formula	space group	case	theory	result
BiGeSbO<sub>6</sub>	P-31c, No. 163	at T = 300 K	r²SCAN	percentage ratio of third-order to harmonic forces under classical thermal sampling 13; percent of heat-carrying phonon scattering due to four-phonon processes 7; wave-like tunneling share of κ<sub>L</sub> in percent 7
WZnMg<sub>2</sub>N<sub>4</sub>	I-42m, No. 121	at T = 600 K	r²SCAN	percentage ratio of third-order to harmonic forces under classical thermal sampling 21; percent of heat-carrying phonon scattering due to four-phonon processes 9; wave-like tunneling share of κ<sub>L</sub> in percent 2
Zn2Mn3O8	P63mc	at 600 K	r2SCAN+U	percentage ratio of third-order to harmonic forces under classical thermal sampling 19; percent of heat-carrying phonon scattering due to four-phonon processes 8; wave-like tunneling share of κ<sub>L</sub> in percent 9
AlBS<sub>3</sub>	Cmc2<sub>1</sub>, No. 36	at T = 600 K	r2SCAN+rVV10	percentage ratio of third-order to harmonic forces under classical thermal sampling 20; percent of heat-carrying phonon scattering due to four-phonon processes 6; wave-like tunneling share of κ<sub>L</sub> in percent 3
Sn<sub>2</sub>CoO<sub>5</sub>	Cmcm, No. 63	at T = 300 K	r2SCAN+U	percentage ratio of third-order to harmonic forces under classical thermal sampling 14; percent of heat-carrying phonon scattering due to four-phonon processes 11; wave-like tunneling share of κ<sub>L</sub> in percent 5
ZnSnTeO6	P321	at 600 K	r²SCAN	percentage ratio of third-order to harmonic forces under classical thermal sampling 18; percent of heat-carrying phonon scattering due to four-phonon processes 13; wave-like tunneling share of κ<sub>L</sub> in percent 21
Rh<sub>2</sub>Ni<sub>2</sub>TiHf<sub>2</sub>As<sub>4</sub>	Pm, No. 6	at T = 300 K	r²SCAN	percentage ratio of third-order to harmonic forces under classical thermal sampling 18; percent of heat-carrying phonon scattering due to four-phonon processes 4; wave-like tunneling share of κ<sub>L</sub> in percent 3
sodalite-type Al<sub>6</sub>Ca<sub>4</sub>O<sub>12</sub>Te	-	at T = 600 K	r²SCAN	percentage ratio of third-order to harmonic forces under classical thermal sampling 21; percent of heat-carrying phonon scattering due to four-phonon processes 32; wave-like tunneling share of κ<sub>L</sub> in percent 48
Na<sub>2</sub>RbBO<sub>3</sub>	Pmmn, No. 59	at T = 300 K	r²SCAN	percentage ratio of third-order to harmonic forces under classical thermal sampling 16; percent of heat-carrying phonon scattering due to four-phonon processes 17; wave-like tunneling share of κ<sub>L</sub> in percent 13
D022 InPd<sub>3</sub>	-	at T = 300 K	r²SCAN	percentage ratio of third-order to harmonic forces under classical thermal sampling 20; percent of heat-carrying phonon scattering due to four-phonon processes 11; wave-like tunneling share of κ<sub>L</sub> in percent 6
TiCa<sub>3</sub>Sr<sub>3</sub>S<sub>8</sub>	R-3m, No. 166	at T = 600 K	r2SCAN+rVV10	percentage ratio of third-order to harmonic forces under classical thermal sampling 25; percent of heat-carrying phonon scattering due to four-phonon processes 8; wave-like tunneling share of κ<sub>L</sub> in percent 15
IrSrCl<sub>6</sub>	C2/c, No. 15	at T = 300 K	r2SCAN+rVV10	percentage ratio of third-order to harmonic forces under classical thermal sampling 18; percent of heat-carrying phonon scattering due to four-phonon processes 13; wave-like tunneling share of κ<sub>L</sub> in percent 19
rhombohedral perovskite lanthanum orthochromite	-	at T = 300 K	r2SCAN+U	percentage ratio of third-order to harmonic forces under classical thermal sampling 14; percent of heat-carrying phonon scattering due to four-phonon processes 17; wave-like tunneling share of κ<sub>L</sub> in percent 10
Cr<sub>3</sub>B<sub>7</sub>O<sub>13</sub>Cl	F-43c, No. 219	at T = 300 K	r2SCAN+U	percentage ratio of third-order to harmonic forces under classical thermal sampling 10; percent of heat-carrying phonon scattering due to four-phonon processes 15; wave-like tunneling share of κ<sub>L</sub> in percent 42
PtRb<sub>2</sub>S<sub>2</sub>	Immm, No. 71	at T = 600 K	r2SCAN+rVV10	percentage ratio of third-order to harmonic forces under classical thermal sampling 28; percent of heat-carrying phonon scattering due to four-phonon processes 17; wave-like tunneling share of κ<sub>L</sub> in percent 5
gunningite (ZnSO<sub>4</sub>·H<sub>2</sub>O)	-	at T = 300 K	r²SCAN	percentage ratio of third-order to harmonic forces under classical thermal sampling 15
spinel Y2CdS4	Fd-3m	at 600 K	r2SCAN+rVV10	percentage ratio of third-order to harmonic forces under classical thermal sampling 28; percent of heat-carrying phonon scattering due to four-phonon processes 17; wave-like tunneling share of κ<sub>L</sub> in percent 9
monoclinic lanthanum orthotantalate	P2<sub>1</sub>/c, No. 14	at T = 300 K	r²SCAN	percentage ratio of third-order to harmonic forces under classical thermal sampling 14; percent of heat-carrying phonon scattering due to four-phonon processes 9; wave-like tunneling share of κ<sub>L</sub> in percent 20
CaSiTeO<sub>6</sub>	P312, No. 149	at T = 600 K	r²SCAN	percentage ratio of third-order to harmonic forces under classical thermal sampling 16; percent of heat-carrying phonon scattering due to four-phonon processes 6; wave-like tunneling share of κ<sub>L</sub> in percent 6
Sn<sub>2</sub>Pd<sub>2</sub>NbSc	Pmn2<sub>1</sub>, No. 31	at T = 600 K	r²SCAN	percentage ratio of third-order to harmonic forces under classical thermal sampling 22; percent of heat-carrying phonon scattering due to four-phonon processes 6; wave-like tunneling share of κ<sub>L</sub> in percent 3
Ba3MnTa2O9	P-3m1	at 600 K	r2SCAN+U	percentage ratio of third-order to harmonic forces under classical thermal sampling 21; percent of heat-carrying phonon scattering due to four-phonon processes 16; wave-like tunneling share of κ<sub>L</sub> in percent 27
SnHgCu<sub>2</sub>S<sub>4</sub>	Pmn2<sub>1</sub>, No. 31	at T = 300 K	r²SCAN	percentage ratio of third-order to harmonic forces under classical thermal sampling 25; percent of heat-carrying phonon scattering due to four-phonon processes 24; wave-like tunneling share of κ<sub>L</sub> in percent 6
MnAsS<sub>4</sub>	C2/m, No. 12	at T = 600 K	r2SCAN+rVV10	percentage ratio of third-order to harmonic forces under classical thermal sampling 22; percent of heat-carrying phonon scattering due to four-phonon processes 9; wave-like tunneling share of κ<sub>L</sub> in percent 2
BaNd2MnS5	I4/mcm	at 300 K	r²SCAN	percentage ratio of third-order to harmonic forces under classical thermal sampling 18; percent of heat-carrying phonon scattering due to four-phonon processes 10; wave-like tunneling share of κ<sub>L</sub> in percent 20
HfFeSbO<sub>6</sub>	P4<sub>2</sub>nm, No. 102	at T = 300 K	r2SCAN+U	percentage ratio of third-order to harmonic forces under classical thermal sampling 13; percent of heat-carrying phonon scattering due to four-phonon processes 3; wave-like tunneling share of κ<sub>L</sub> in percent 4
CrBaSe<sub>2</sub>F	P2<sub>1</sub>/m, No. 11	at T = 300 K	r²SCAN	percentage ratio of third-order to harmonic forces under classical thermal sampling 19; percent of heat-carrying phonon scattering due to four-phonon processes 10; wave-like tunneling share of κ<sub>L</sub> in percent 4
Al<sub>2</sub>Rb<sub>2</sub>Sb<sub>2</sub>O<sub>7</sub>	P-3m1, No. 164	at T = 600 K	r²SCAN	percentage ratio of third-order to harmonic forces under classical thermal sampling 25; percent of heat-carrying phonon scattering due to four-phonon processes 26; wave-like tunneling share of κ<sub>L</sub> in percent 22
ZnLi<sub>2</sub>GeS<sub>4</sub>	Pc, No. 7	at T = 600 K	r²SCAN	percentage ratio of third-order to harmonic forces under classical thermal sampling 28; percent of heat-carrying phonon scattering due to four-phonon processes 18; wave-like tunneling share of κ<sub>L</sub> in percent 7
Sn<sub>2</sub>ZrO<sub>6</sub>	P-31m, No. 162	at T = 300 K	r²SCAN	percentage ratio of third-order to harmonic forces under classical thermal sampling 13; percent of heat-carrying phonon scattering due to four-phonon processes 2; wave-like tunneling share of κ<sub>L</sub> in percent 2
PtAgTeO<sub>6</sub>	C2/c, No. 15	at T = 600 K	r²SCAN	percentage ratio of third-order to harmonic forces under classical thermal sampling 20; percent of heat-carrying phonon scattering due to four-phonon processes 14; wave-like tunneling share of κ<sub>L</sub> in percent 8
GeAsP	P2<sub>1</sub>, No. 4	at T = 300 K	r2SCAN+rVV10	percentage ratio of third-order to harmonic forces under classical thermal sampling 15; percent of heat-carrying phonon scattering due to four-phonon processes 5; wave-like tunneling share of κ<sub>L</sub> in percent 0.00
Ba4ZrN4	P-1	at 300 K	r²SCAN	percentage ratio of third-order to harmonic forces under classical thermal sampling 16; percent of heat-carrying phonon scattering due to four-phonon processes 21; wave-like tunneling share of κ<sub>L</sub> in percent 38